Within r²SCAN+rVV10, AgZnGaSe$_3$ in Cm is found to have a S$_{vib}$ at 50 K of 40.8 J/(mol K), a S$_{vib}$ at 100 K of 96.0 J/(mol K), a S$_{vib}$ at 200 K of 180.0 J/(mol K), a S$_{vib}$ at 298 K of 235.2 J/(mol K), a S$_{vib}$ at 600 K of 337.2 J/(mol K) and a S$_{vib}$ at 1000 K of 412.8 J/(mol K).
Ca$_3$CoIrO$_6$ in C2/c was studied in r²SCAN+U, where its S$_{vib}$ at 50 K equals 13 J/(mol K), its S$_{vib}$ at 100 K equals 58 J/(mol K), its S$_{vib}$ at 200 K equals 158 J/(mol K), its S$_{vib}$ at 298 K equals 241 J/(mol K), its S$_{vib}$ at 600 K equals 412 J/(mol K) and its S$_{vib}$ at 1000 K equals 548 J/(mol K).
Sr$_2$CaAlO$_4$F in Fmmm was studied in r²SCAN, where its S$_{vib}$ at 50 K equals 12.6 J/(mol K), its S$_{vib}$ at 100 K equals 54.0 J/(mol K), its S$_{vib}$ at 200 K equals 138.6 J/(mol K), its S$_{vib}$ at 298 K equals 205.2 J/(mol K), its S$_{vib}$ at 600 K equals 343.8 J/(mol K) and its S$_{vib}$ at 1000 K equals 453.6 J/(mol K).
NaCu$_2$(SeO$_4$)$_2$(OH)$_2$ in C2/m was studied in r²SCAN, where its S$_{vib}$ at 50 K equals 31 J/(mol K), its S$_{vib}$ at 100 K equals 97 J/(mol K), its S$_{vib}$ at 200 K equals 224 J/(mol K), its S$_{vib}$ at 298 K equals 328 J/(mol K), its S$_{vib}$ at 600 K equals 559 J/(mol K) and its S$_{vib}$ at 1000 K equals 753 J/(mol K).
Within r²SCAN, Zr$_3$Ge in P4$_2$/n is found to have a S$_{vib}$ at 50 K of 12.0 J/(mol K), a S$_{vib}$ at 100 K of 45.6 J/(mol K), a S$_{vib}$ at 200 K of 100.8 J/(mol K), a S$_{vib}$ at 298 K of 138.0 J/(mol K), a S$_{vib}$ at 600 K of 206.0 J/(mol K) and a S$_{vib}$ at 1000 K of 256.4 J/(mol K).
Sr2Si2O5(OH)2·H2O in Fdd2 was studied in r²SCAN, where its S$_{vib}$ at 50 K equals 18 J/(mol K), its S$_{vib}$ at 100 K equals 64 J/(mol K), its S$_{vib}$ at 200 K equals 162 J/(mol K), its S$_{vib}$ at 298 K equals 243 J/(mol K), its S$_{vib}$ at 600 K equals 432 J/(mol K) and its S$_{vib}$ at 1000 K equals 602 J/(mol K).
Within r²SCAN, VSi$_2$ in Fddd is found to have a S$_{vib}$ at 50 K of 0.9 J/(mol K), a S$_{vib}$ at 100 K of 7.8 J/(mol K), a S$_{vib}$ at 200 K of 32.4 J/(mol K), a S$_{vib}$ at 298 K of 54.9 J/(mol K), a S$_{vib}$ at 600 K of 102.0 J/(mol K) and a S$_{vib}$ at 1000 K of 139.2 J/(mol K). Measurements on VSi2 (P6222) find a standard entropy of 14 cal/(mol K) (298 K).
Within r²SCAN+rVV10, SrZnCl$_4$ in I4$_1$/a is found to have a S$_{vib}$ at 50 K of 29.4 J/(mol K), a S$_{vib}$ at 100 K of 83.4 J/(mol K), a S$_{vib}$ at 200 K of 165.0 J/(mol K), a S$_{vib}$ at 298 K of 220.2 J/(mol K), a S$_{vib}$ at 600 K of 321.6 J/(mol K) and a S$_{vib}$ at 1000 K of 397.2 J/(mol K).
AgCuFe$_2$O$_4$ in P-6m2 was studied in r²SCAN+U, where its S$_{vib}$ at 50 K equals 16.8 J/(mol K), its S$_{vib}$ at 100 K equals 52.0 J/(mol K), its S$_{vib}$ at 200 K equals 122.4 J/(mol K), its S$_{vib}$ at 298 K equals 180.8 J/(mol K), its S$_{vib}$ at 600 K equals 303.2 J/(mol K) and its S$_{vib}$ at 1000 K equals 401.6 J/(mol K).
Within r²SCAN, NdS2 in P21/c is found to have a S$_{vib}$ at 50 K of 8.7 J/(mol K), a S$_{vib}$ at 100 K of 29.4 J/(mol K), a S$_{vib}$ at 200 K of 66.3 J/(mol K), a S$_{vib}$ at 298 K of 92.7 J/(mol K), a S$_{vib}$ at 600 K of 142.8 J/(mol K) and a S$_{vib}$ at 1000 K of 180.3 J/(mol K).
SmRu2 in P63/mmc was studied in r²SCAN, where its S$_{vib}$ at 50 K equals 15.6 J/(mol K), its S$_{vib}$ at 100 K equals 46.5 J/(mol K), its S$_{vib}$ at 200 K equals 90.9 J/(mol K), its S$_{vib}$ at 298 K equals 119.1 J/(mol K), its S$_{vib}$ at 600 K equals 170.7 J/(mol K) and its S$_{vib}$ at 1000 K equals 208.5 J/(mol K).
Within r²SCAN, Li$_2$MgSi in P-43m is found to have a S$_{vib}$ at 50 K of 3.6 J/(mol K), a S$_{vib}$ at 100 K of 20.0 J/(mol K), a S$_{vib}$ at 200 K of 60.0 J/(mol K), a S$_{vib}$ at 298 K of 92.4 J/(mol K), a S$_{vib}$ at 600 K of 156.8 J/(mol K) and a S$_{vib}$ at 1000 K of 206.8 J/(mol K).
LiGaI3 in P21/m was studied in r²SCAN+rVV10, where its S$_{vib}$ at 50 K equals 51.5 J/(mol K), its S$_{vib}$ at 100 K equals 108.5 J/(mol K), its S$_{vib}$ at 200 K equals 183.0 J/(mol K), its S$_{vib}$ at 298 K equals 230.5 J/(mol K), its S$_{vib}$ at 600 K equals 316.0 J/(mol K) and its S$_{vib}$ at 1000 K equals 379.5 J/(mol K).
Within r²SCAN+U, Sr$_2$GdMoO$_6$ in P2$_1$/c is found to have a S$_{vib}$ at 50 K of 19 J/(mol K), a S$_{vib}$ at 100 K of 69 J/(mol K), a S$_{vib}$ at 200 K of 166 J/(mol K), a S$_{vib}$ at 298 K of 242 J/(mol K), a S$_{vib}$ at 600 K of 399 J/(mol K) and a S$_{vib}$ at 1000 K of 522 J/(mol K).
CrTeS$_4$ in P2/m was studied in r²SCAN+rVV10, where its S$_{vib}$ at 50 K equals 12.6 J/(mol K), its S$_{vib}$ at 100 K equals 45.0 J/(mol K), its S$_{vib}$ at 200 K equals 112.8 J/(mol K), its S$_{vib}$ at 298 K equals 163.8 J/(mol K), its S$_{vib}$ at 600 K equals 262.8 J/(mol K) and its S$_{vib}$ at 1000 K equals 338.4 J/(mol K).
Sr3Cr(BO3)3 in R-3 was studied in r²SCAN+U, where its S$_{vib}$ at 50 K equals 14 J/(mol K), its S$_{vib}$ at 100 K equals 66 J/(mol K), its S$_{vib}$ at 200 K equals 179 J/(mol K), its S$_{vib}$ at 298 K equals 274 J/(mol K), its S$_{vib}$ at 600 K equals 490 J/(mol K) and its S$_{vib}$ at 1000 K equals 675 J/(mol K).
CuMnTeS in R3m was studied in r²SCAN, where its S$_{vib}$ at 50 K equals 24.4 J/(mol K), its S$_{vib}$ at 100 K equals 58.8 J/(mol K), its S$_{vib}$ at 200 K equals 112.4 J/(mol K), its S$_{vib}$ at 298 K equals 148.4 J/(mol K), its S$_{vib}$ at 600 K equals 216.0 J/(mol K) and its S$_{vib}$ at 1000 K equals 266.4 J/(mol K).
MnV$_2$Se$_4$ in C2/m was studied in r²SCAN, where its S$_{vib}$ at 50 K equals 18.9 J/(mol K), its S$_{vib}$ at 100 K equals 72.8 J/(mol K), its S$_{vib}$ at 200 K equals 165.2 J/(mol K), its S$_{vib}$ at 298 K equals 228.9 J/(mol K), its S$_{vib}$ at 600 K equals 347.2 J/(mol K) and its S$_{vib}$ at 1000 K equals 435.4 J/(mol K).
PdTi$_2$S$_6$ in P-1 was studied in r²SCAN+rVV10, where its S$_{vib}$ at 50 K equals 19.8 J/(mol K), its S$_{vib}$ at 100 K equals 63.9 J/(mol K), its S$_{vib}$ at 200 K equals 157.5 J/(mol K), its S$_{vib}$ at 298 K equals 231.3 J/(mol K), its S$_{vib}$ at 600 K equals 377.1 J/(mol K) and its S$_{vib}$ at 1000 K equals 489.6 J/(mol K).
Within r²SCAN+rVV10, Rb$_2$AgCdBr$_5$ in Cmc2$_1$ is found to have a S$_{vib}$ at 50 K of 108.0 J/(mol K), a S$_{vib}$ at 100 K of 225.0 J/(mol K), a S$_{vib}$ at 200 K of 368.1 J/(mol K), a S$_{vib}$ at 298 K of 455.4 J/(mol K), a S$_{vib}$ at 600 K of 611.1 J/(mol K) and a S$_{vib}$ at 1000 K of 725.4 J/(mol K).
CaMgSe$_2$ in R-3m was studied in r²SCAN, where its S$_{vib}$ at 50 K equals 11.6 J/(mol K), its S$_{vib}$ at 100 K equals 44.4 J/(mol K), its S$_{vib}$ at 200 K equals 99.2 J/(mol K), its S$_{vib}$ at 298 K equals 136.0 J/(mol K), its S$_{vib}$ at 600 K equals 203.6 J/(mol K) and its S$_{vib}$ at 1000 K equals 254.4 J/(mol K).
InCl2 in Pnna was studied in r²SCAN+rVV10, where its S$_{vib}$ at 50 K equals 34.8 J/(mol K), its S$_{vib}$ at 100 K equals 68.7 J/(mol K), its S$_{vib}$ at 200 K equals 111.9 J/(mol K), its S$_{vib}$ at 298 K equals 139.5 J/(mol K), its S$_{vib}$ at 600 K equals 190.5 J/(mol K) and its S$_{vib}$ at 1000 K equals 228.3 J/(mol K).
K$_2$PbO$_3$ in P6$_3$/mcm was studied in r²SCAN, where its S$_{vib}$ at 50 K equals 13.8 J/(mol K), its S$_{vib}$ at 100 K equals 47.4 J/(mol K), its S$_{vib}$ at 200 K equals 111.0 J/(mol K), its S$_{vib}$ at 298 K equals 160.2 J/(mol K), its S$_{vib}$ at 600 K equals 256.8 J/(mol K) and its S$_{vib}$ at 1000 K equals 331.8 J/(mol K).
Within r²SCAN+rVV10, ordered Cd$_{0.5}$Zn$_{0.5}$Se in Cm is found to have a S$_{vib}$ at 50 K of 13.6 J/(mol K), a S$_{vib}$ at 100 K of 32.6 J/(mol K), a S$_{vib}$ at 200 K of 60.8 J/(mol K), a S$_{vib}$ at 298 K of 79.4 J/(mol K), a S$_{vib}$ at 600 K of 113.6 J/(mol K) and a S$_{vib}$ at 1000 K of 138.8 J/(mol K).